crystal  space group  theory  result
In3P2As  I-4m2  SevenNet-0 (machine-learned potential)  unit cell volume 327.8 Å³; number of atoms in the cell 12
Sr2BiNbO6  P4/mmm  MACE-MPA-0 (machine-learned potential)  cell volume V 155.6 Å³; number of formula units Z 1; volume per atom 15.56 Å³
zinc blende BAs  -  DFT (r2SCAN)  unit cell volume 109.5 Å³; number of atoms in the cell 8
La3ScS4  Cmmm  DFT (PBEsol)  volume of the conventional unit cell 361.9 Å³; number of formula units Z 2; volume per atom 22.62 Å³
GaS  R-3m  r2SCAN+D3(BJ)  conventional cell volume (hexagonal axes) 260.0 Å³; number of formula units Z 6
SrMgZnN2  I4mm  DFT (r2SCAN)  cell volume V 161.7 Å³; number of atoms in the cell 10
InVO4  Cmcm  AM05  unit-cell volume (24 atoms) 330.1 Å³
AgIn4AlTe8  P-42m  DFT (PBEsol)  cell volume 470.5 Å³; number of atoms in the cell 14; volume per atom 33.61 Å³
NiGa2  P4/mmm  DFT (r2SCAN)  cell volume (3 atoms) 44.78 Å³
LiF  -  DFT (PBEsol)  volume of the unit cell 64.71 Å³; number of atoms in the cell 8; volume per atom 8.089 Å³
CrMn2Ru5  Cm  DFT (r2SCAN)  unit-cell volume (Z = 2) 214.9 Å³
L12 ScPt3  Pm-3m  DFT (r2SCAN)  conventional cell volume (4 atoms) 62.95 Å³; volume per atom 15.74 Å³
Ga3Al4As7  I-4m2  DFT (PBEsol)  unit cell volume (28 atoms) 637.5 Å³
HfTiSi2  Pmc2_1  PET-OMat-S (machine-learned potential)  unit cell volume 257.7 Å³; number of formula units Z 4
SnGeSi2O8  P-1  DFT (PBEsol)  unit cell volume (12 atoms) 110.8 Å³
YBi2Cu3O6  C2/m  MACE-MPA-0 (machine-learned potential)  unit cell volume (24 atoms) 403.7 Å³
Sr2PBr  R-3m  HSEsol  cell volume V (hexagonal axes, 12 atoms) 370.4 Å³
Si2GeSn  Fmm2  PET-OMat-S (machine-learned potential)  cell volume V 417.5 Å³; number of atoms in the cell 16
Ge2Si3C2  R3m  hybrid DFT (HSE06)  conventional cell volume (hexagonal axes) 625.8 Å³; number of formula units Z 6; volume per atom 14.90 Å³
SiGe  C2/c  PET-OMAD-S (machine-learned potential)  unit cell volume 308.5 Å³; number of atoms in the cell 16
Ba3O2Se  P-3m1  DFT (r2SCAN)  conventional cell volume (Z = 1) 153.4 Å³; volume per atom 25.57 Å³
La3Ni2Sn7  Cmmm  SevenNet-l3i5 (machine-learned potential)  conventional cell volume 603.5 Å³; number of formula units Z 2; volume per atom 25.15 Å³
PbMgS2  R3m  SevenNet-0 (machine-learned potential)  cell volume V (hexagonal axes, Z = 3) 340.4 Å³
Fe3Al2B2  Cmmm  DFT (PBEsol)  unit cell volume 134.1 Å³; number of formula units Z 2
LiSn4Se8  F-43m  r2SCAN+rVV10  conventional cell volume (52 atoms) 1336 Å³
Sr3AsIBr2  P4/mmm  LAK  cell volume V (7 atoms) 261.9 Å³
Mg3P2  Pn-3m  DFT (PBEsol)  volume of the unit cell 214.2 Å³; number of formula units Z 2
TaNbRu4Ni2  I4/mmm  DFT (r2SCAN)  volume of the unit cell 219.1 Å³; number of formula units Z 2
Rb2SnTe5  I4/mcm  r2SCAN+rVV10  cell volume 1168 Å³; number of atoms in the cell 32
RbH  R3m  MS1  unit cell volume (hexagonal axes, 12 atoms) 333.5 Å³
Bi2O2Se  I4/mmm  hybrid DFT (HSE06)  unit cell volume (10 atoms) 183.9 Å³
B37N35  Cm  DFT (r2SCAN)  volume of the conventional unit cell (Z = 2) 1358 Å³; volume per atom 9.430 Å³